{"formula": "GaCdTlF6", "sg": "Imma, #74", "xc": "r²SCAN", "density-of-states mass of conduction electrons [mₑ]": 1.7, "effective conduction band density of states (300 K) [cm^-3]": 5.3e+19, "E_CB2 − E_CB1 [eV]": 1.60, "valence-band hole effective mass [mₑ]": 5.0, "density of states effective mass of holes [mₑ]": 8.3, "valence-band effective DOS at 300 K [cm^-3]": 6.1e+20}
{"formula": "alpha-PbO2-type MgF2", "xc": "r²SCAN", "density-of-states mass of conduction electrons [mₑ]": 0.53, "effective conduction band density of states (300 K) [cm^-3]": 9.8e+18, "E_CB2 − E_CB1 [eV]": 4.64, "valence-band hole effective mass [mₑ]": 7.4, "density of states effective mass of holes [mₑ]": 12, "valence-band effective DOS at 300 K [cm^-3]": 1e+21}